First-principles data

r²SCAN gives HfNiGa2 intermetallic (Cmcm, orthorhombic) a K0 of 151 GPa. r²SCAN predicts that SrIr2InSn intermetallic (P4/nmm, tetragonal) (remark: metallic, and in good metals electrons carry most of the heat) has a B/G of 3.06, a longitudinal elastic wave velocity (vl) of 3.90 km s⁻¹, a shear wave velocity of 1.86 km s⁻¹, an average sound speed v_avg of 2.09 km s⁻¹, a characteristic Debye temperature Θ of 222 K and a theoretical minimum κL of 0.54 W/m-K.